Simulation summary

crystal  space group  method  remark  result
tetragonal InMg5  P4/mmm, #123  optB88-vdW  -  volume of the conventional unit cell 138.2 Å³; number of atoms in the cell 6
orthorhombic PtNi5Si3  Amm2, #38  PET-OMat-S (machine-learned potential)  doubtful: it relaxed to a cell whose proportions differ from the given one's by over 8%  volume of the conventional unit cell 215.9 Å³; number of formula units Z 2
cubic TaCo2  Fd-3m, #227  MS0  doubtful  volume of the conventional unit cell 303.5 Å³; number of atoms in the cell 24
trigonal InGaSeS  P3m1, #156  PBE+D3(BJ)  -  volume of the conventional unit cell 202.5 Å³; number of formula units Z 2; volume per atom 25.31 Å³
trigonal Fe2Co3Sn  P-3m1, #164  r²SCAN  -  volume of the conventional unit cell (6 atoms) 76.32 Å³; volume per atom 12.72 Å³
monoclinic ordered TlI0.5Cl0.5  Pm, #6  LDA  -  volume of the conventional unit cell 128.7 Å³; number of atoms in the cell 4; volume per atom 32.17 Å³
tetragonal YNi2Sn2  P4/nmm, #129  r²SCAN  -  volume of the conventional unit cell 190.8 Å³; number of formula units Z 2
orthorhombic CaLaIrCu  Amm2, #38  vdW-DF3-opt1  -  volume of the conventional unit cell 181.9 Å³; number of atoms in the cell 8
Au2Ag  I4/mmm  BEEF-vdW  -  volume of the conventional unit cell (Z = 2) 111.6 Å³
rhombohedral HgSnSe  R3m, #160  GGA-PBEsol  -  volume of the conventional unit cell (hexagonal axes) 303.3 Å³; number of atoms in the cell 9; volume per atom 33.70 Å³
PtIn6Ga2O8  Fm-3m  r2SCAN+rVV10  -  volume of the conventional unit cell (Z = 4) 999.6 Å³
hexagonal CsTlY2Te4  P63/mmc, #194  r2SCAN+rVV10  -  volume of the conventional unit cell (Z = 2) 582.1 Å³
tetragonal In2SiTe  I-42d, #122  r2SCANh  -  volume of the conventional unit cell (16 atoms) 507.7 Å³
15R-zinc monosulfide  -  Stillinger-Weber (force field)  -  volume of the conventional unit cell (hexagonal axes) 592.6 Å³; number of formula units Z 15; volume per atom 19.75 Å³
rhombohedral Ge2Sb2Te5 (GST225)  R3m, #160  rev-vdW-DF2  -  volume of the conventional unit cell (hexagonal axes, 27 atoms) 829.9 Å³
monoclinic SrCaB12O8N8  Pc, #7  HSE  -  volume of the conventional unit cell (60 atoms) 625.8 Å³
Y12Ga9Ge11  Amm2  r²SCAN  -  volume of the conventional unit cell 1334 Å³; number of formula units Z 2
KNaCu2C4  P4/mmm  r²SCAN  -  volume of the conventional unit cell (16 atoms) 322.0 Å³
rhombohedral Ca3Cu7Mg2  R-3m, #166  LDA  -  volume of the conventional unit cell (hexagonal axes, 36 atoms) 583.0 Å³
L12 Fe3Ga  -  GGA-PBEsol  -  volume of the conventional unit cell (4 atoms) 47.34 Å³
monoclinic Fr2NaCoF6  C2/m, #12  r2SCAN+U  -  volume of the conventional unit cell 708.4 Å³; number of formula units Z 4
rhombohedral Sr3ErRhO6  R-3c, #167  r²SCAN  -  volume of the conventional unit cell (hexagonal axes) 929.3 Å³; number of formula units Z 6; volume per atom 14.08 Å³
hexagonal Rh3Al  P63/mmc, #194  r²SCAN  -  volume of the conventional unit cell (8 atoms) 109.6 Å³
monoclinic NaSO2  P2/c, #13  r2SCAN+rVV10  -  volume of the conventional unit cell (16 atoms) 228.2 Å³; volume per atom 14.26 Å³